LaScIn in P4/nmm, No. 129 by r²SCAN+SOC → cell volume V (Z = 2) 180.7 Å³
CsGeI3 in R3m, No. 160 by HSE06+D3 → unit cell volume (hexagonal axes, Z = 3) 607.4 Å³, volume per atom 40.49 Å³
vacancy-ordered double perovskite Cs2TeBr6 by DFT-LDA → volume of the conventional unit cell 1180 Å³, number of atoms in the cell 36
Al2S3 in R-3c by DFT (PBEsol) → unit cell volume (hexagonal axes, Z = 6) 512.2 Å³, volume per atom 17.07 Å³
PbZrSe3 in P4mm, No. 99 by DFT (PBE) → volume of the unit cell (5 atoms) 157.9 Å³
Cs2SrSn2S4 in C2/m, No. 12 by HSE06 hybrid DFT → conventional cell volume 591.0 Å³, number of atoms in the cell 18, volume per atom 32.84 Å³
Bi2O2S in I4/mmm, No. 139 by DFT (PBE) → unit cell volume (Z = 2) 185.2 Å³, volume per atom 18.52 Å³
Ta3Nb4VN8 in Cm by MACE-MPA-0 (machine-learned potential) → unit cell volume (32 atoms) 342.7 Å³
TaRe in Pm-3m, No. 221 by r2SCAN meta-GGA → cell volume 32.36 Å³, number of atoms in the cell 2, volume per atom 16.18 Å³
RbCd4Bi3 in P4/mmm, No. 123 by TM → unit cell volume (8 atoms) 252.0 Å³
CuGa2AsTe2 in I-4m2, No. 119 by HSE06 hybrid DFT → unit-cell volume (Z = 2) 311.5 Å³, volume per atom 25.96 Å³
TaW3N4 in P-3m1, No. 164 by PET-OMat-S (machine-learned potential) → unit-cell volume 83.83 Å³, number of atoms in the cell 8
YAlO3 in Pnma, No. 62 by DFT (PBEsol) → unit cell volume 202.6 Å³, number of formula units Z 4
Ba4Fe3GeO12 in Im-3, No. 204 by DFT (PBE) → unit cell volume 507.6 Å³, number of formula units Z 2
CuAuGa in I4mm, No. 107 by r2SCAN meta-GGA → conventional cell volume 89.70 Å³, number of atoms in the cell 6
Hf2Pt2GaSb in I-42d, No. 122 by PET-OMAD-S (machine-learned potential) → cell volume (24 atoms) 481.6 Å³, volume per atom 20.07 Å³
TaW4Mo in P-3m1, No. 164 by r2SCAN meta-GGA → cell volume (Z = 1) 96.78 Å³, volume per atom 16.13 Å³
anatase TiO2 by GFN1-xTB (tight binding) → volume of the unit cell (12 atoms) 122.1 Å³
Ca3InO in Pm-3m, No. 221 by DFT (PBEsol) → conventional cell volume (Z = 1) 112.3 Å³
Rh3InGa2 in P4/mmm, No. 123 by r2SCAN meta-GGA → unit-cell volume 87.12 Å³, number of atoms in the cell 6, volume per atom 14.52 Å³
HfTaGe in I4/mmm, No. 139 by r2SCAN meta-GGA → unit cell volume 218.6 Å³, number of atoms in the cell 12
CsBaCl3 in P4/nmm, No. 129 by r²SCAN+rVV10 → unit cell volume 329.2 Å³, number of atoms in the cell 10
Ti3Co2Cu in P4/mmm, No. 123 by EAM (force field) → volume of the conventional unit cell 86.16 Å³, number of formula units Z 1, volume per atom 14.36 Å³
CaPbSn2S4 in Imma, No. 74 by DFT (PBEsol) → volume of the unit cell (32 atoms) 772.5 Å³
GaB2P3 in P3m1, No. 156 by MACE-MPA-0 (machine-learned potential) → cell volume (Z = 1) 84.31 Å³
ZnCl2 in R-3m, No. 166 by PET-OMat-S+D3(BJ) (machine-learned potential) → volume of the conventional unit cell (hexagonal axes, 9 atoms) 191.5 Å³
TiAgGa in P4/nmm by r²SCAN+SOC → volume of the unit cell (6 atoms) 98.38 Å³, volume per atom 16.40 Å³
RbLi2AsBr6 in R-3 by r2SCAN meta-GGA → cell volume (hexagonal axes, Z = 3) 978.3 Å³, volume per atom 32.61 Å³
Ti2AgC in P-3m1 by r2SCAN meta-GGA → unit cell volume (Z = 2) 113.8 Å³
CoMo3 in Immm, No. 71 by HSE06 hybrid DFT → cell volume V 117.3 Å³, number of formula units Z 2, volume per atom 14.66 Å³
WS2 in P-3m1, No. 164 by rev-vdW-DF2 → unit cell volume 53.45 Å³, number of formula units Z 1
Ba4CoS5 in P21/m, No. 11 by r2SCAN meta-GGA → cell volume V 584.2 Å³, number of atoms in the cell 20